DFT results

## Sr2InGeSe5 (Cmc2_1)
r2SCAN+rVV10 results
per-atom electron population of the occupied Se(4p) states: 4.8
normalized first moment of the occupied Se 4p projected density of states about E_F: -3.38 eV

## IrZnGa2 (Cmcm)
DFT-r2SCAN results
per-atom electron population of the occupied Ga(4p) states: 2.4
normalized first moment of the occupied Ga 4p projected density of states about E_F: -4.23 eV

## BaCa3Au4 (P4/mmm)
DFT-r2SCAN results
per-atom electron population of the occupied Ba(5p) states: 6.0
normalized first moment of the occupied Ba 5p projected density of states about E_F: -13.95 eV
per-atom electron population of the occupied Au(5d) states: 9.8
normalized first moment of the occupied Au 5d projected density of states about E_F: -4.69 eV

## Cs4LaCe3S8 (R-3m)
r2SCAN+rVV10 results
per-atom electron population of the occupied Ce(4f) states: 1.2
occupied Ce 4f band center relative to the valence band maximum: -0.30 eV
per-atom electron population of the occupied S(3p) states: 4.9
occupied S 3p band center relative to the valence band maximum: -2.95 eV

## Ca2MnPt2 (Immm)
DFT-r2SCAN results
per-atom electron population of the occupied Mn(3d) states: 5.5
normalized first moment of the occupied Mn 3d projected density of states about E_F: -3.55 eV
per-atom electron population of the occupied Pt(5d) states: 9.3
normalized first moment of the occupied Pt 5d projected density of states about E_F: -3.36 eV

## Sc2Ni3Ga9 (C2/c)
DFT-r2SCAN results
per-atom electron population of the occupied Ga(4p) states: 2.2
normalized first moment of the occupied Ga 4p projected density of states about E_F: -4.55 eV

## BaFe2Ga9 (P6/mmm)
DFT-r2SCAN results
per-atom electron population of the occupied Ba(5p) states: 5.9
normalized first moment of the occupied Ba 5p projected density of states about E_F: -13.96 eV
per-atom electron population of the occupied Fe(3d) states: 7.0
normalized first moment of the occupied Fe 3d projected density of states about E_F: -2.06 eV
per-atom electron population of the occupied Ga(4s) states: 1.1
normalized first moment of the occupied Ga 4s projected density of states about E_F: -6.20 eV

## Rb2SrPbBr6 (P2_1/c)
r2SCAN+rVV10 results
per-atom electron population of the occupied Rb(4p) states: 6.0
occupied Rb 4p band center relative to the valence band maximum: -9.25 eV
per-atom electron population of the occupied Pb(6s) states: 2.0
occupied Pb 6s band center relative to the valence band maximum: -6.07 eV
per-atom electron population of the occupied Pb(6p) states: 1.4
per-atom electron population of the occupied Br(4p) states: 5.7